crystal  space group  functional  formation energy [eV/atom]
FeGa2Se4  I-42m  PET-OMat-S (machine-learned potential)  -0.44